Computed values

TlCsI2 (P-3m1) was studied in SCAN, where its unit-cell volume (4 atoms) equals 200.5 Å³.

Within MS0, AlB2P2Sb (P3m1) is found to have a unit cell volume (6 atoms) of 100.8 Å³.

Within DFT (r2SCAN), CsCl-type MoTa is found to have a unit-cell volume (2 atoms) of 33.30 Å³.

Within r2SCAN+D4, Cd5MgSe3Te3 (P3m1) is found to have a unit cell volume (12 atoms) of 375.6 Å³.

Within PET-MAD-S 1.6 (machine-learned potential), ZnCu2GeSeS2Te (Cm) is found to have a unit cell volume (Z = 2) of 341.8 Å³ and a volume per atom of 21.36 Å³.

Within r2SCAN+U, CoCu3Cs2F12 (C2/m) is found to have a volume of the conventional unit cell of 540.4 Å³, a number of formula units Z of 2 and a volume per atom of 15.01 Å³.

RbSrCl3 (I4/mcm) was studied in r2SCAN+rVV10, where its volume of the conventional unit cell equals 663.8 Å³ and its number of formula units Z equals 4.

GeSO3 (P2_1/m) was studied in DFT (r2SCAN), where its unit-cell volume equals 159.3 Å³ and its number of formula units Z equals 2.

GaIn4N3As2 (R3m) was studied in DFT-PBE, where its volume of the conventional unit cell (hexagonal axes, Z = 3) equals 596.2 Å³.

NiLaKO3 (P4/mmm) was studied in r2SCAN+U, where its unit-cell volume equals 177.7 Å³, its number of atoms in the cell equals 12 and its volume per atom equals 14.81 Å³.

Within r2SCAN+U, NiTiO3 (P1) is found to have a volume of the unit cell (30 atoms) of 303.6 Å³.

Within r2SCAN+rVV10, Sb2SeO14S2 (R-3) is found to have a cell volume (hexagonal axes, 57 atoms) of 654.4 Å³.